At the TASK level, orthorhombic As1 Au1 Cs2 [Cmcm, orthorhombic] shows a harmonic average of the effective mass of holes over crystal directions of 1.260 mₑ.
At the r2SCAN level, monoclinic RbC$_4$O$_2$N$_2$H$_3$S [C2/m, monoclinic] (at 300 K) shows a 100 × F$_{cubic}$/F$_{harmonic}$ at classical thermal displacements of 13 and a percent 4-phonon contribution to τ⁻¹ of heat-carrying phonons of 22.